Computed values

| Crystal | Symmetry | Method | Result |
|---|---|---|---|
| Ta3Cr2 | No. 139 | PBEsol+DMFT | electronic specific-heat coefficient γ 16.635 mJ/(mol K²) |
| SrLa2Co3O9 | No. 2 | r²SCAN+U | E_hull 21 meV atom⁻¹; DOS(E_F) 0.07 per eV per atom; γ_bare 2.6 mJ/(mol K²); mass per unit volume 6.75 g/cc |
| SrCu2Sb2 | No. 129 | DFT-r2SCAN | phonon entropy at 50 K 34.0 J/(mol K); phonon entropy at 100 K 90.5 J/(mol K); phonon entropy at 200 K 167.0 J/(mol K); phonon entropy at 298 K 214.5 J/(mol K); phonon entropy at 600 K 300.5 J/(mol K); phonon entropy at 1000 K 364.0 J/(mol K) |
| Ca3SbP | No. 62 | r²SCAN+rVV10 | phonon entropy at 50 K 24.0 J/(mol K); phonon entropy at 100 K 66.5 J/(mol K); phonon entropy at 200 K 133.5 J/(mol K); phonon entropy at 298 K 178.5 J/(mol K); phonon entropy at 600 K 263.0 J/(mol K); phonon entropy at 1000 K 326.0 J/(mol K) |